| Formula | Symmetry | System | Functional | Remark | Result |
|---|---|---|---|---|---|
| Ti₃MgSe₆ | P2₁/m | - | r2SCAN+rVV10 | - | density of states at the Fermi energy 0.23 per eV per atom |
| In₂Se₂S | I4₁md | Se on the In site (Se_{In}), growth conditions giving the lowest defect formation energy | r2SCAN+rVV10 with HSE06 band edges | further charges may be stable | energy of formation for net charge +1 with the electron chemical potential at the VBM 0.71 eV; energy of formation for net charge 0 with the electron chemical potential at the VBM 1.40 eV; energy of formation for net charge -1 with the electron chemical potential at the VBM 2.51 eV; energy of formation for net charge -2 with the electron chemical potential at the VBM 4.26 eV; energy of formation for net charge -3 with the electron chemical potential at the VBM 6.01 eV |